Simulation summary

With r2SCAN+D4, we obtain for GeBrCl (P3m1) a density of 3.72 g/cm³ and an energy above competing phases of 65 meV/atom.

With r²SCAN, we obtain for Pt3Ir2OsHf2 (#12) a density of 20.14 g/cm³, an energy above competing phases of 44 meV/atom, a cohesive energy of 7.40 eV/atom and a states at Fermi level of 0.56 per eV per atom.

With PBEsol, we obtain for Li2SiO3 (Cmc21) an elastic Debye temperature of 687.7 K.

With PBEsol+DMFT at 600 K with a fixed double counting, we obtain for NiAs-type manganese antimonide (#194) (double counting: fixed, kelvin: 600) a magnetic ions' share of the states at the poorer edge of the gap by DMFT, taken as 0 if there is no gap or a wide band sets it of 0.0 %.

Calculations on FeBaON (#144) with r2SCAN+rVV10 yield a density of 5.60 g/cm³, an energy above competing phases of 34 meV/atom and a cohesive energy of 5.17 eV/atom.

With HSE06, we obtain for AgErTe2 (#156) (remark: 4f levels left out) a theoretical band gap of 1.77 eV.

Calculations on niobium arsenide (#194) with BLYP yield a density of states within about 0.2 eV of the Fermi level of 0.680 states/eV per atom and a mean Fermi velocity of 2.370 10⁵ m/s.

With PBEsol, we obtain for pyrite-type ruthenium disulfide (#205) a Poisson's ratio (Hill average) of 0.226, a longitudinal speed of sound in a polycrystal of 7.693 km/s, a transverse speed of sound in a polycrystal of 4.579 km/s and an elastic Debye temperature of 619.3 K.